Computed values

V₂GeN (P6₃/mmc) was studied in DFT (r2SCAN), where its imaginary part of the interband dielectric function at 3 eV equals 12 and its imaginary part of the interband dielectric function at 5 eV equals 11. Ba₃Au₄ (Immm) was studied in DFT (r2SCAN), where its imaginary part of the interband dielectric function at 3 eV equals 5.7 and its imaginary part of the interband dielectric function at 5 eV equals 4.9. Within DFT (r2SCAN), Mg5Ag5Ga2 (C2/m) is found to have an imaginary part of the interband dielectric function at 0.5 eV of 94, an imaginary part of the interband dielectric function at 0.75 eV of 72, an imaginary part of the interband dielectric function at 1 eV of 49, an imaginary part of the interband dielectric function at 1.25 eV of 38, an imaginary part of the interband dielectric function at 1.5 eV of 31 and an imaginary part of the interband dielectric function at 2 eV of 21. Within DFT (r2SCAN), YNi₂Cu₃ (P6/mmm) is found to have an imaginary part of the interband dielectric function at 3 eV of 9.9 and an imaginary part of the interband dielectric function at 5 eV of 5.6. Within DFT (r2SCAN), SrPtGe (I41md) is found to have an imaginary part of the interband dielectric function at 0.5 eV of 43, an imaginary part of the interband dielectric function at 0.75 eV of 53, an imaginary part of the interband dielectric function at 1 eV of 49, an imaginary part of the interband dielectric function at 1.25 eV of 30, an imaginary part of the interband dielectric function at 1.5 eV of 20 and an imaginary part of the interband dielectric function at 2 eV of 9.7. Within DFT (r2SCAN), Zr2NiAu3Al2 (P3m1) is found to have an imaginary part of the interband dielectric function at 3 eV of 18 and an imaginary part of the interband dielectric function at 5 eV of 9.4. Sc₂Pd₂Si₃ (Cmcm) was studied in DFT (r2SCAN), where its imaginary part of the interband dielectric function at 0.5 eV equals 41, its imaginary part of the interband dielectric function at 0.75 eV equals 28, its imaginary part of the interband dielectric function at 1 eV equals 24, its imaginary part of the interband dielectric function at 1.25 eV equals 23, its imaginary part of the interband dielectric function at 1.5 eV equals 23 and its imaginary part of the interband dielectric function at 2 eV equals 20. Within DFT (r2SCAN), Sc₆Pd₅Ga (Cmmm) is found to have an imaginary part of the interband dielectric function at 0.5 eV of 59, an imaginary part of the interband dielectric function at 0.75 eV of 34, an imaginary part of the interband dielectric function at 1 eV of 17, an imaginary part of the interband dielectric function at 1.25 eV of 9.7, an imaginary part of the interband dielectric function at 1.5 eV of 8.2 and an imaginary part of the interband dielectric function at 2 eV of 6.1. Within DFT (r2SCAN), ThCr2Si2-type SmCo₂P₂ is found to have an imaginary part of the interband dielectric function at 3 eV of 10 and an imaginary part of the interband dielectric function at 5 eV of 9.7. Y₂SiAs (Cmcm) was studied in DFT (r2SCAN), where its imaginary part of the interband dielectric function at 3 eV equals 14 and its imaginary part of the interband dielectric function at 5 eV equals 8.9. ScZr3Sb2 (I4mm) was studied in DFT (r2SCAN), where its imaginary part of the interband dielectric function at 3 eV equals 12 and its imaginary part of the interband dielectric function at 5 eV equals 11. BaNiSn2Ge (I4mm) was studied in DFT (r2SCAN), where its imaginary part of the interband dielectric function at 0.5 eV equals 72, its imaginary part of the interband dielectric function at 0.75 eV equals 38, its imaginary part of the interband dielectric function at 1 eV equals 26, its imaginary part of the interband dielectric function at 1.25 eV equals 20, its imaginary part of the interband dielectric function at 1.5 eV equals 25 and its imaginary part of the interband dielectric function at 2 eV equals 24. La₃NSe₂ (C2/c) was studied in r2SCAN+rVV10, where its imaginary part of the interband dielectric function at 3 eV equals 3.4 and its imaginary part of the interband dielectric function at 5 eV equals 8.1. Within r2SCAN+rVV10, Y₆Te₅S (C2/m) is found to have an imaginary part of the interband dielectric function at 0.5 eV of 28, an imaginary part of the interband dielectric function at 0.75 eV of 35, an imaginary part of the interband dielectric function at 1 eV of 35, an imaginary part of the interband dielectric function at 1.25 eV of 32, an imaginary part of the interband dielectric function at 1.5 eV of 17 and an imaginary part of the interband dielectric function at 2 eV of 6.9. LaPdAu₂Zn₂ (Cmmm) was studied in DFT (r2SCAN), where its imaginary part of the interband dielectric function at 3 eV equals 9.8 and its imaginary part of the interband dielectric function at 5 eV equals 6.8. Within DFT (r2SCAN), PrPd₂Ge (Pnma) is found to have an imaginary part of the interband dielectric function at 0.5 eV of 46, an imaginary part of the interband dielectric function at 0.75 eV of 35, an imaginary part of the interband dielectric function at 1 eV of 32, an imaginary part of the interband dielectric function at 1.25 eV of 27, an imaginary part of the interband dielectric function at 1.5 eV of 26 and an imaginary part of the interband dielectric function at 2 eV of 22.